Simulation summary

Calculations on Li2SiO3 (Aem2, No. 39) with PBEsol yield a total magnetic moment of 0.00 μB/formula unit. With r2SCAN+U, we obtain for TiSi2O5 (C2/m, No. 12) a net magnetic moment of 0.00 μB/formula unit. Calculations on MgZn4S5 (P3m1, No. 156) with HSE06 yield a total magnetic moment per formula unit of 0.00 μB. With PBEsol+SOC, we obtain for CoPt8 (I4/mmm, No. 139) a total spin moment of 3.78 μB/formula unit. With N12, we obtain for CoNi3Cu2 (P3m1, No. 156) (remark: another spin order may be lower) a magnetic moment of 2.99 μB/formula unit. Calculations on LiPu2Cl8 (C2/m, No. 12) with r2SCAN+rVV10 yield a magnetic moment per formula unit of 9.00 μB. With r2SCAN, we obtain for Ti2MnPdSb2 (R3m, No. 160) a net magnetic moment of 0.00 μB/formula unit. Calculations on RuCo (Pm-3m, No. 221) with PBEsol (remark: doubtful; another spin order may be lower) yield a total magnetic moment per formula unit of 1.67 μB. With HSE06, we obtain for SiCH4Br (Pbca, No. 61) a net magnetic moment of 0.00 μB per formula unit. With HSE06+D3, we obtain for LiScIn2F6 (Fm-3m, No. 225) a total magnetization of 0.00 μB per formula unit. Calculations on LiLaVO4 (P4/nmm) with HSE03 (remark: other calculations of this phase find no net moment) yield a net moment of 1.00 μB/formula unit. Calculations on LiCuZnTe2 (P-4m2, No. 115) with HSE06 yield a net magnetic moment of 0.00 μB/formula unit. Calculations on VWSe3Te (P3m1, No. 156) with r2SCAN+rVV10 (remark: another spin order may be lower) yield a net magnetic moment of 0.99 μB/formula unit. Calculations on PdSc2O4 (P21/c, No. 14) with r2SCAN yield a magnetic moment of 0.00 μB per formula unit. Calculations on PtHg3 (P4/nmm, No. 129) with r2SCAN yield a net magnetic moment of 0.00 μB/formula unit. With r2SCAN+rVV10, we obtain for SrPuBr4 (R-3m, No. 166) a net magnetic moment of 6.0 μB per formula unit. Calculations on PrCu2Sn2 (P4/nmm, No. 129) with r2SCAN (remark: 4f moments left out) yield a M_tot per f.u. of 0.00 μB. With r2SCAN, we obtain for D023 MgAg3 (I4/mmm) a total magnetization of 0.00 μB per formula unit. With r2SCAN, we obtain for Ba2LaTaO6 (C2/m, No. 12) a total spin moment of 0.00 μB per formula unit. With PBEsol, we obtain for Fe5B2 (Cmmm, No. 65) a magnetic moment of 10.1 μB per formula unit. Calculations on CeCuZn (Imm2) with LDA yield a total magnetic moment per formula unit of 0.46 μB. With r2SCAN, we obtain for Rh4CuAl3 (Im-3m) a magnetic moment per formula unit of 0.00 μB. With r2SCAN, we obtain for Ni2Pt3 (P-1, No. 2) a net magnetic moment of 2.88 μB/formula unit. Calculations on AlSeBr (Pmn21, No. 31) with r2SCAN+D4 yield a net moment per formula unit of 0.00 μB.